Calculated properties

MnTaMoIr (space group P-43m, cubic); r²SCAN (remark: doubtful); cell volume 245.1 Å³; number of formula units Z 4
ZrAuSn₂ (space group P4/nmm, tetragonal); r²SCAN; cell volume (8 atoms) 172.0 Å³
BeCdZn₂S₄ (space group R3m, rhombohedral); PBEsol+U; cell volume (hexagonal axes, Z = 3) 450.7 Å³
Zr₄PdPt (space group P4/mcc, tetragonal); r²SCAN; cell volume (Z = 2) 242.9 Å³
MnFeO₃ (space group C2, monoclinic); r2SCAN+U; cell volume (Z = 4) 203.2 Å³; volume per atom 10.16 Å³
TiNbAlC (space group P6₃mc, hexagonal); GGA-PBE; cell volume (8 atoms) 114.2 Å³
MnFeNi₂ (space group P4/mmm, tetragonal); SevenNet-0 (machine-learned potential); cell volume (Z = 1) 44.36 Å³; volume per atom 11.09 Å³
CeCoIn₅ (space group P4/mmm, tetragonal); r²SCAN; cell volume (Z = 1) 161.2 Å³
Sc3ZnAl7Ge (space group I4/mmm); r²SCAN; cell volume (48 atoms) 820.3 Å³
ferroelectric NaNO₂; LAK; cell volume (Z = 2) 99.52 Å³; volume per atom 12.44 Å³
LaScMgGe₂ (space group I-4m2, tetragonal); r²SCAN; cell volume (10 atoms) 228.8 Å³
KCa₃Al₃Ge₃O₁₄ (space group Cm, monoclinic); r²SCAN; cell volume (Z = 2) 644.6 Å³
Zn2Cd2SSe2Te (space group Amm2); Stillinger-Weber (force field); cell volume 413.5 Å³; number of formula units Z 2
Y₂AgC (space group R-3m, rhombohedral); mBEEF; cell volume (hexagonal axes, 12 atoms) 255.5 Å³; volume per atom 21.30 Å³
Ag₂HgSiTe₄ (space group I-42m, tetragonal); r2SCAN+rVV10; cell volume (Z = 2) 495.7 Å³
La₂InSbTe₆ (space group Cm, monoclinic); DFT-LDA; cell volume 698.4 Å³; number of atoms in the cell 20